## Ti2FeNiPt2Ga2 (space group P-4m2)
r²SCAN results
shear elastic modulus: 45.0 GPa
modulus of elasticity in tension: 125 GPa
Poisson ratio: 0.39
mass per unit volume: 11 g cm⁻³
modulus of hydrostatic compression: 188 GPa
universal anisotropy index (5G_V/GR + KV/KR − 6): 4.1

## La2Pd2Cu (space group Immm)
r²SCAN results
Cu 3d orbital occupancy per atom: 9.7
occupied Cu 3d band center relative to the Fermi level: -2.68 eV

## Na6GaF12 (space group R-3)
HSE results
size of the largest magnetic moment inside any fluorine atomic sphere: 0.49 μ_B

## Sr4Ce3PaN8 (space group R-3m)
r²SCAN results
Pa 5f orbital occupancy per atom: 1.4
occupied Pa 5f band center relative to the Fermi level: -2.39 eV
N 2p orbital occupancy per atom: 4.2
occupied N 2p band center relative to the Fermi level: -2.66 eV